Computed values

| Crystal | Space group | Method | Largest spin moment within a sphere [μB] |
|---|---|---|---|
| VZn$_3$ | R-3m, rhombohedral | r2SCAN meta-GGA | 1.51 |
| KMnScTe3 | Cmcm | r2SCAN+rVV10 | 4.17 |
| Li$_2$Cu$_5$Si$_4$O$_{14}$ | P-1, triclinic | r2SCAN+U | 0.73 |
| Sc$_5$CoAu$_4$ | P4/mmm, tetragonal | r2SCAN meta-GGA | 1.53 |
| Cr$_2$PdAu$_8$ | Immm, orthorhombic | r2SCAN meta-GGA | 3.67 |
| CaCoIn4 | Cmcm | r2SCAN meta-GGA | 1.44 |
| V3Pd5 | Cmmm | r2SCAN meta-GGA | 2.03 |
| perovskite RbVF$_3$ | - | r2SCAN+U | 2.28 |